Calculated properties

hexagonal Ti₃Ni₃Si₂Ge in P6̄
functional: MACE-MPA-0 (machine-learned potential)
elastic tensor component C44: 119.6 GPa
ν (Hill average): 0.296
longitudinal sound speed in the polycrystalline material: 6.652 km s⁻¹
shear sound speed (polycrystalline): 3.583 km s⁻¹
θ_D^el: 500.7 K

orthorhombic tantalum(IV) oxide(302) surface in Pbca, outermost layer Ta₀.₂₅O₀.₅ (out of TaO₂), subsurface Ta₀.₇₅O₁.₅ (out of TaO₂) and TaO₂
functional: r2SCAN meta-GGA
direction-averaged surface stress (tensile positive): -0.8 N/m

orthorhombic Mg₂CuN in Cmcm
functional: r2SCAN meta-GGA
plasma frequency ω_p: 4.10 eV
rms Fermi velocity ⟨v_F²⟩^(1/2): 6.56 ×10⁵ m/s
interconnect figure of merit ρλ: 21.5 ×10⁻¹⁶ Ω m²
minimum plasma frequency: 1.61 eV
maximum Drude plasma frequency: 5.62 eV
electrical resistivity times electron mean free path (ρ·λ) for transport along the best axis: 12.7 ×10⁻¹⁶ Ω m²

tetragonal Co₄NiIn₅ in P4/mmm
functional: r2SCAN meta-GGA
modulus of rigidity: 61.9 GPa
Young modulus: 157 GPa
Poisson's ratio (μ): 0.27
density ρ: 9.51 g/cc
B: 114 GPa
A_U: 0.50

NbWMo2 in P4/mmm
functional: r2SCAN meta-GGA
V/N: 16.2 Å³/atom

monoclinic BaSb₂F₈ in C2/m
functional: r²SCAN+rVV10
Ba 5p orbital occupancy per atom: 6.0
centre of gravity of the occupied Ba 5p states with respect to the top of the valence band: -10.69 eV
Sb 5s orbital occupancy per atom: 1.7
centre of gravity of the occupied Sb 5s states with respect to the top of the valence band: -4.99 eV
Sb 5p orbital occupancy per atom: 1.2
centre of gravity of the occupied Sb 5p states with respect to the top of the valence band: -4.01 eV

BeHg4Se5 in I-4, +0.8% biaxial strain in the (100) plane
functional: DFT (PBEsol)
ΔE vs. the undeformed cell: 0.564 meV atom⁻¹
mean biaxial stress (tension positive): 0.462 GPa

La2Pd4CuZn3 in P-4m2
functional: r2SCAN meta-GGA
minimum Pd–Zn interatomic distance: 2.51 Å
minimum Pd–Cu interatomic distance: 2.56 Å
minimum La–Pd interatomic distance: 3.21 Å